First-principles data

r²SCAN gives Sn₂In₄CdCa [P4/mmm] a D_calc of 6.72 g/cc, an energy relative to the most stable decomposition products of 122 meV/atom, an E_coh per atom of 2.51 eV atom⁻¹ and a N(EF) of 0.51 per eV per atom.
GGA-PBE gives Ga₂Ni₃Mo₄ [I4/mmm] a D_calc of 9.22 g/cc, an energy relative to the most stable decomposition products of 151 meV/atom, an E_coh per atom of 5.03 eV atom⁻¹ and a N(EF) of 1.21 per eV per atom.
r²SCAN predicts that Na₂SiSe₃ [C2/m] has a D_calc of 3.06 g/cc and an E_coh per atom of 3.39 eV atom⁻¹.
r2SCAN+rVV10 predicts that Fe₃U₃Sb₄ [I-43d] has a D_calc of 10.73 g/cc, an energy relative to the most stable decomposition products of 129 meV/atom, an E_coh per atom of 4.70 eV atom⁻¹ and a N(EF) of 0.85 per eV per atom.